La12RhIr6 (No. 148)
functional: DFT-r2SCAN
5d orbital population per Ir atom (occupied states): 8.0
E_F-referenced center of mass of the occupied Ir 5d partial DOS: -2.68 eV

Ru2RhGa3 (No. 65)
functional: DFT-r2SCAN
4d orbital population per Ru atom (occupied states): 7.5
E_F-referenced center of mass of the occupied Ru 4d partial DOS: -2.01 eV
4d orbital population per Rh atom (occupied states): 8.4
E_F-referenced center of mass of the occupied Rh 4d partial DOS: -2.56 eV
4s orbital population per Ga atom (occupied states): 0.9
E_F-referenced center of mass of the occupied Ga 4s partial DOS: -7.53 eV

Hf3Co4P4 (Immm)
functional: DFT-r2SCAN
5d orbital population per Hf atom (occupied states): 3.3
E_F-referenced center of mass of the occupied Hf 5d partial DOS: -3.90 eV
3d orbital population per Co atom (occupied states): 8.0
E_F-referenced center of mass of the occupied Co 3d partial DOS: -2.30 eV
3p orbital population per P atom (occupied states): 3.7
E_F-referenced center of mass of the occupied P 3p partial DOS: -5.56 eV

Sr12Zn6In (No. 204)
functional: DFT-r2SCAN
3d orbital population per Zn atom (occupied states): 10
E_F-referenced center of mass of the occupied Zn 3d partial DOS: -7.33 eV
5s orbital population per In atom (occupied states): 1.7
E_F-referenced center of mass of the occupied In 5s partial DOS: -4.65 eV
5p orbital population per In atom (occupied states): 3.9
E_F-referenced center of mass of the occupied In 5p partial DOS: -0.63 eV

Au2InSb (No. 166)
functional: DFT-r2SCAN
5s orbital population per Sb atom (occupied states): 1.8
E_F-referenced center of mass of the occupied Sb 5s partial DOS: -9.21 eV
5p orbital population per Sb atom (occupied states): 3.3
E_F-referenced center of mass of the occupied Sb 5p partial DOS: -3.47 eV

Ni5CoSe12 (No. 12)
functional: r2SCAN+rVV10
3d orbital population per Ni atom (occupied states): 8.6
E_F-referenced center of mass of the occupied Ni 3d partial DOS: -2.94 eV
3d orbital population per Co atom (occupied states): 7.7
E_F-referenced center of mass of the occupied Co 3d partial DOS: -1.81 eV
4p orbital population per Se atom (occupied states): 4.3
E_F-referenced center of mass of the occupied Se 4p partial DOS: -3.66 eV

SrPa2Se5 (No. 140)
functional: r2SCAN+rVV10
6d orbital population per Pa atom (occupied states): 2.6
5f orbital population per Pa atom (occupied states): 1.8
E_F-referenced center of mass of the occupied Pa 5f partial DOS: -1.72 eV
4p orbital population per Se atom (occupied states): 4.5
E_F-referenced center of mass of the occupied Se 4p partial DOS: -3.52 eV

CaPt2Si2 (I4/mmm)
functional: DFT-r2SCAN
5d orbital population per Pt atom (occupied states): 9.1
E_F-referenced center of mass of the occupied Pt 5d partial DOS: -4.34 eV
3p orbital population per Si atom (occupied states): 3.1
E_F-referenced center of mass of the occupied Si 3p partial DOS: -4.27 eV